DFT results

| Formula | Space group | Method | Result |
|---|---|---|---|
| orthorhombic ReRh | Pmma | PBEsol | unit-cell volume 55.44 Å³; number of atoms in the cell 4 |
| rhombohedral Ru2Rh | R32 | optB88-vdW | unit cell volume (hexagonal axes, Z = 6) 248.7 Å³ |
| orthorhombic PbSnSTe | Pmmn | PBEsol | unit-cell volume (8 atoms) 235.4 Å³; volume per atom 29.43 Å³ |
| Ga2AlNAs2 | P3m1 | PBE | volume of the conventional unit cell 116.6 Å³; number of formula units Z 1 |